{"compound": "orthorhombic Zn₁₀Ag₂Sc", "space_group": "Fmmm", "method": "DFT-r2SCAN", "CIE 1976 lightness": 81, "colour parameter a*": 2, "b* value": -4, "chroma C*": 5}
{"compound": "orthorhombic GaBiSrO₄", "space_group": "Cmcm", "method": "DFT-r2SCAN", "principal component of the electric field gradient at the strontium site [×10²¹ V/m²]": -5.81, "EFG asymmetry (Sr)": 0.66, "modulus of the strontium nuclear quadrupole coupling e²Qq/h [MHz]": 42.9, "frequency of the uppermost Sr NQR line [MHz]": 6.89, "principal component of the electric field gradient at the bismuth site [×10²¹ V/m²]": -43.7, "EFG asymmetry (Bi)": 0.46}